PBE predicts that AuCuSn<sub>2</sub> (P-3m1) has a cell volume V of 85.82 Å³ and a number of formula units Z of 1.
PBEsol gives Ge<sub>11</sub>C (P3m1) a cell volume V of 252.1 Å³, a number of atoms in the cell of 12 and a volume per atom of 21.01 Å³.
GAM gives Y4HfZr3Sb4 (C2/m) a cell volume V of 607.9 Å³ and a number of formula units Z of 2.
WC gives Li<sub>2</sub>CdPbO<sub>4</sub> (P2/m) a volume of the conventional unit cell of 93.52 Å³ and a number of formula units Z of 1.
HSE06 predicts that WMo<sub>2</sub>CoRu (Fmm2) has a unit cell volume (20 atoms) of 282.1 Å³.
r2SCAN+rVV10 gives In<sub>7</sub>GaP<sub>8</sub> (F-43m) a cell volume V of 1586 Å³ and a number of formula units Z of 4.
PET-OMat-S (machine-learned potential) predicts that ZrTiSi<sub>2</sub> (P2<sub>1</sub>/m) has a cell volume V of 131.4 Å³, a number of formula units Z of 2 and a volume per atom of 16.43 Å³.
rev-vdW-DF2 gives Sn<sub>2</sub>SSe (Pmn2<sub>1</sub>) a unit cell volume (8 atoms) of 207.4 Å³ and a volume per atom of 25.93 Å³.
PET-OMat-S (machine-learned potential) predicts that CrReS<sub>4</sub> (P2/m) has a unit cell volume (6 atoms) of 96.21 Å³ and a volume per atom of 16.03 Å³.
PBE gives ScNiGe (Pnma) a volume of the unit cell (Z = 4) of 187.9 Å³ and a volume per atom of 15.66 Å³.
r²SCAN gives ScBiS<sub>2</sub> (C2/c) a unit cell volume (Z = 4) of 396.0 Å³.
PET-MAD-S 1.6 (machine-learned potential) predicts that Sr<sub>3</sub>Ca<sub>3</sub>Sn<sub>2</sub>Si (P-62c) has a volume of the unit cell (18 atoms) of 602.6 Å³.